1. rhombohedral LaSc<sub>2</sub>O<sub>4</sub> (R-3m): DFT (r2SCAN) unit cell volume (hexagonal axes, Z = 3) 309.8 Å³
2. monoclinic Mg<sub>2</sub>PdAu<sub>3</sub>Zn<sub>10</sub> (Cm): PET-OMat-S (machine-learned potential) unit cell volume 528.1 Å³, number of formula units Z 2, volume per atom 16.50 Å³
3. Ga4Si (I4/m): DFT (PBEsol) conventional cell volume 170.9 Å³, number of formula units Z 2, volume per atom 17.09 Å³
4. rhombohedral Zr<sub>3</sub>TiNb<sub>3</sub>N<sub>8</sub> (R-3m): DFT (r2SCAN) cell volume V (hexagonal axes, 45 atoms) 521.1 Å³
5. 1T-ZrSe2 (P-3m1): r2SCAN+rVV10 cell volume 76.86 Å³, number of atoms in the cell 3
6. Hf2MoTiN4 (I4/mmm): DFT (PBEsol) unit cell volume 168.9 Å³, number of atoms in the cell 16
7. tetragonal Sc<sub>2</sub>Rh<sub>4</sub>Cu<sub>2</sub>B (I4/mmm): MACE-MPA-0 (machine-learned potential) volume of the conventional unit cell 252.1 Å³, number of atoms in the cell 18, volume per atom 14.01 Å³
8. AgMoF8 (P4/n): r2SCAN+U unit cell volume 262.8 Å³, number of formula units Z 2
9. cubic MgYAu<sub>2</sub> (Fm-3m): DFT (r2SCAN) volume of the conventional unit cell 327.4 Å³, number of formula units Z 4
10. trigonal BaCaAu<sub>2</sub>In<sub>2</sub> (P-3m1): DFT (r2SCAN) unit-cell volume 165.2 Å³, number of formula units Z 1
11. InGa2AlO6 (R3): DFT (r2SCAN) unit cell volume (hexagonal axes) 303.8 Å³, number of formula units Z 3, volume per atom 10.13 Å³
12. BaSrPdAg (C2): DFT (PBEsol) cell volume (8 atoms) 238.0 Å³
13. tetragonal Al<sub>2</sub>PAs (I-42d): WC volume of the unit cell 351.5 Å³, number of formula units Z 4
14. tetragonal HfWGeSi<sub>3</sub> (P4mm): PET-OMAD-S (machine-learned potential) unit cell volume (Z = 1) 89.52 Å³
15. rhombohedral CaBi<sub>2</sub>S<sub>4</sub> (R-3m): rev-vdW-DF2 cell volume V (hexagonal axes) 533.0 Å³, number of atoms in the cell 21
16. cubic K<sub>3</sub>Bi (Fm-3m): SevenNet-l3i5 (machine-learned potential) unit cell volume (16 atoms) 665.0 Å³